At the r2SCAN level, Ag₂Au₆Zn₃ [C2/m] (remark: metallic, and in good metals electrons carry most of the heat) shows a B/G ratio of 6.00, a compressional wave velocity of 3.31 km/s, a transverse acoustic velocity of 1.22 km/s, a v_m of 1.39 km/s, a θ_Debye of 162 K and an amorphous limit of the lattice thermal conductivity of 0.49 W m-1 K-1. According to r2SCAN+rVV10, AgInGa₄Te₈ [C2] has a B/G ratio of 1.83, a compressional wave velocity of 3.19 km/s, a transverse acoustic velocity of 1.80 km/s, a v_m of 2.00 km/s, a θ_Debye of 188 K and an amorphous limit of the lattice thermal conductivity of 0.38 W m-1 K-1. At the r2SCAN+rVV10 level, La₆FeBi₂ [Fm-3m] (remark: metallic, and in good metals electrons carry most of the heat) shows a B/G ratio of 2.78, a compressional wave velocity of 2.81 km/s, a transverse acoustic velocity of 1.39 km/s, a v_m of 1.56 km/s, a θ_Debye of 148 K and an amorphous limit of the lattice thermal conductivity of 0.32 W m-1 K-1. At the r2SCAN level, Sc₂NiIn₈ [P4/mmm] (remark: metallic, and in good metals electrons carry most of the heat) shows a B/G ratio of 2.63, a compressional wave velocity of 3.81 km/s, a transverse acoustic velocity of 1.91 km/s, a v_m of 2.15 km/s, a θ_Debye of 229 K and an amorphous limit of the lattice thermal conductivity of 0.55 W m-1 K-1. According to r2SCAN+rVV10, Sr₂CaSnTe₄ [P2/m] has a B/G ratio of 1.65, a compressional wave velocity of 3.77 km/s, a transverse acoustic velocity of 2.18 km/s, a v_m of 2.42 km/s, a θ_Debye of 221 K and an amorphous limit of the lattice thermal conductivity of 0.43 W m-1 K-1. At the r2SCAN+rVV10 level, BaSr₂MgSe₄ [Cmcm] shows a B/G ratio of 2.10, a compressional wave velocity of 3.94 km/s, a transverse acoustic velocity of 2.13 km/s, a v_m of 2.37 km/s, a θ_Debye of 226 K and an amorphous limit of the lattice thermal conductivity of 0.47 W m-1 K-1. According to r2SCAN+U+rVV10, VCl₃·6H₂O [P2₁/c] has a B/G ratio of 2.46, a compressional wave velocity of 4.16 km/s, a transverse acoustic velocity of 2.13 km/s, a v_m of 2.39 km/s, a θ_Debye of 325 K and an amorphous limit of the lattice thermal conductivity of 0.98 W m-1 K-1. At the r2SCAN+rVV10 level, AgInTeSe [R3m] shows a B/G ratio of 5.72, a compressional wave velocity of 3.18 km/s, a transverse acoustic velocity of 1.20 km/s, a v_m of 1.36 km/s, a θ_Debye of 129 K and an amorphous limit of the lattice thermal conductivity of 0.32 W m-1 K-1.